DFT results

orthorhombic BaSn$_{2}$Bi [Cmcm, #63]
functional: r²SCAN+rVV10
Ba 5d partial density of states at the Fermi level per eV per Ba atom: 0.33
Sn 5s partial density of states at the Fermi level per eV per Sn atom: 0.058
Sn 5p partial density of states at the Fermi level per eV per Sn atom: 0.62
Bi 6s partial density of states at the Fermi level per eV per Bi atom: 0.073
Bi 6p partial density of states at the Fermi level per eV per Bi atom: 0.45

triclinic aluminum vanadate (AlVO$_{4}$) [P$\bar{1}$, #2], Si atom occupying a vanadium lattice site (Si$_{\mathrm{V}}$), Wyckoff site 2i, x = 0.2, y = 0.1, z = 0.84
functional: r²SCAN with HSE06 band edges
remark: further charges may be stable
FWHM at 300 K of the luminescence from electron capture by a centre of charge 0: 0.70 eV